Simulation summary

Crystal	Symmetry	Method	Remark	Result
Ca3Zn2O5	#31	r²SCAN	-	total spin moment 0.00 μB/formula unit
ErMnIr4	#216	PBEsol	not the ground state	total magnetic moment per formula unit 7.77 μB